First-principles data

When Sc₃Ru₂Au in P4/mmm, No. 123 is calculated with HSE, the cell volume (Z = 1) is 103.5 Å³.
We ran r²SCAN on Ir5Zn2GeB2 in P4/mbm and found that its cell volume is 253.8 Å³ and its number of formula units Z is 2.
When Li₃NiCoMnO₆ in C2, No. 5 is calculated with GGA-PBE, the cell volume is 205.7 Å³ and the number of formula units Z is 2.
We ran AM05 on AgInBi₂ in Immm, No. 71 and found that its cell volume is 220.3 Å³, its number of formula units Z is 2 and its volume per atom is 27.54 Å³.
We ran GGA-PBEsol on CoPtNi in P3m1 and found that its cell volume is 36.94 Å³, its number of atoms in the cell is 3 and its volume per atom is 12.31 Å³.
When MnPdGe in Pnma, No. 62 is calculated with r²SCAN, the cell volume is 185.5 Å³ and the number of formula units Z is 4.
We ran r²SCAN on defect chalcopyrite CdAl₂Te₄ and found that its cell volume (Z = 2) is 462.8 Å³.
When SrNb₂O₆ in Pbcn, No. 60 is calculated with HSEsol, the cell volume (36 atoms) is 469.1 Å³ and the volume per atom is 13.03 Å³.